Simulation summary

In experiments on Al2Se3 (wurtzite, P63mc), the band gap is 3.1 eV (298 K). HSE06@PBE predicts that aluminum selenide (space group P6<sub>1</sub>, hexagonal) has a theoretical electronic band gap of 3.05 eV.
TPSS predicts that cubic tantalum carbide (P = 5 GPa) has a theoretical electronic band gap of 0.00 eV.